{"compound": "Fe1 Pt12 Ti3", "space_group": "P4/mmm", "method": "DFT (r2SCAN)", "energy above hull [meV/atom]": 0.0, "cohesive energy [eV/atom]": 6.21, "states at Fermi level [per eV per atom]": 0.34, "unenhanced Sommerfeld coefficient [mJ/(mol K²)]": 12.8, "density [g/cm³]": 17.62, "formation energy with spin-orbit coupling [eV/atom]": -0.759}